Calculated properties

We ran HSE06 on KYS2 in No. 166 (+2% (11-20) biaxial strain, out-of-plane dimension fixed) and found that its lowest Γ-point phonon frequency excluding acoustic modes (imaginary reported as negative) is 89.11 cm^-1.
When MgSnO3 in Cmcm is calculated with r2SCAN, the lowest Γ-point phonon frequency excluding acoustic modes (imaginary reported as negative) is -80.22 cm^-1.
We ran HSE06 on rock-salt cadmium sulphide (+1% (110) biaxial strain, out-of-plane dimension fixed) and found that its lowest Γ-point phonon frequency excluding acoustic modes (imaginary reported as negative) is 104.8 cm^-1.
When HgZn4Se2Te3 in No. 160 (under uniaxial strain of +1.2% in the [11-20] direction) is calculated with PBEsol, the lowest Γ-point phonon frequency excluding acoustic modes (imaginary reported as negative) is 19.00 cm^-1.
When Cs2AgAuTe2 in No. 187 is calculated with PBEsol, the lowest Γ-point phonon frequency excluding acoustic modes (imaginary reported as negative) is 31.14 cm^-1.
We ran optB88-vdW on BaSb2O4 in No. 166 and found that its lowest Γ-point phonon frequency excluding acoustic modes (imaginary reported as negative) is 62.33 cm^-1.
We ran HSE06 on Y2NiGe in No. 38 and found that its lowest Γ-point phonon frequency excluding acoustic modes (imaginary reported as negative) is 112.0 cm^-1.
We ran LDA on PbSnSeS in No. 25 and found that its lowest Γ-point phonon frequency excluding acoustic modes (imaginary reported as negative) is -79.80 cm^-1.
When Ba2CdWO6 in I4/m (at 6 GPa) is calculated with r2SCAN, the lowest Γ-point phonon frequency excluding acoustic modes (imaginary reported as negative) is 49.38 cm^-1.
When Ni3C in R-3c (-1.2% biaxial strain in the (0001) plane) is calculated with HSE06, the lowest Γ-point phonon frequency excluding acoustic modes (imaginary reported as negative) is 140.3 cm^-1.
When LaScIn2O6 in R-3 is calculated with HSE06, the lowest Γ-point phonon frequency excluding acoustic modes (imaginary reported as negative) is 106.2 cm^-1.
We ran SevenNet-l3i5 (machine-learned potential) on NbV2C in No. 63 and found that its lowest Γ-point phonon frequency excluding acoustic modes (imaginary reported as negative) is 119.6 cm^-1.
We ran MACE-MPA-0+D3(BJ) (machine-learned potential) on ZrS3 (zirconium trisulfide) in No. 11 (under uniaxial strain of +0.75% in the [100] direction) and found that its lowest Γ-point phonon frequency excluding acoustic modes (imaginary reported as negative) is 60.88 cm^-1.
We ran PBEsol on GaIn4P2As3 in No. 44 and found that its lowest Γ-point phonon frequency excluding acoustic modes (imaginary reported as negative) is 43.01 cm^-1.
We ran Stillinger-Weber (force field) on Zn2Hg4Se5Te in No. 156 (+3% (10-10) biaxial strain, out-of-plane dimension fixed) and found that its lowest Γ-point phonon frequency excluding acoustic modes (imaginary reported as negative) is 23.19 cm^-1.
When Ta6IrPd in No. 139 is calculated with PET-OMat-S (machine-learned potential), the lowest Γ-point phonon frequency excluding acoustic modes (imaginary reported as negative) is -27.52 cm^-1.
We ran PET-MAD-S 1.6 (machine-learned potential) on Bi2O2Te (bismuth oxytelluride) in No. 139 (under uniaxial strain of +1% in the [001] direction) and found that its lowest Γ-point phonon frequency excluding acoustic modes (imaginary reported as negative) is 31.93 cm^-1.
We ran MACE-MPA-0 (machine-learned potential) on ScNiZn4 in No. 187 and found that its lowest Γ-point phonon frequency excluding acoustic modes (imaginary reported as negative) is 33.45 cm^-1.
When RaHfO3 in No. 221 is calculated with r2SCAN+D3(BJ)-ATM, the lowest Γ-point phonon frequency excluding acoustic modes (imaginary reported as negative) is 114.3 cm^-1, the orientationally averaged electronic relative permittivity εr,∞ is 4.404, the directionally averaged long-wavelength refractive index is 2.099 and the ne − no is 0.000.
When In2Ga2SSe3 in No. 6 (-1% equibiaxial strain in (001)) is calculated with PET-OMat-S+D3(BJ) (machine-learned potential), the lowest Γ-point phonon frequency excluding acoustic modes (imaginary reported as negative) is 46.67 cm^-1.
When HgBeZnTe3 in No. 156 is calculated with PET-MAD-S 1.6 (machine-learned potential), the lowest Γ-point phonon frequency excluding acoustic modes (imaginary reported as negative) is 29.28 cm^-1, the κl,avg (300 K) is 2.836 W/(m K), the in-plane (⊥ c) lattice thermal conductivity at 300 K is 3.466 W/(m K), the c-axis lattice thermal conductivity at 300 K is 1.577 W/(m K) and the isotopically pure lattice thermal conductivity κ_pure at 300 K, averaged over x, y and z is 2.907 W/(m K).
We ran optB88-vdW on hexagonal cadmium telluride and found that its lowest Γ-point phonon frequency excluding acoustic modes (imaginary reported as negative) is 26.74 cm^-1.
We ran MACE-MPA-0+D3(BJ) (machine-learned potential) on Cu2TlGaSe4 in No. 121 and found that its lowest Γ-point phonon frequency excluding acoustic modes (imaginary reported as negative) is 41.26 cm^-1.
When CaPdNiP2 in No. 119 (under uniaxial strain of +2.4% in the [001] direction) is calculated with r2SCAN, the lowest Γ-point phonon frequency excluding acoustic modes (imaginary reported as negative) is 86.21 cm^-1.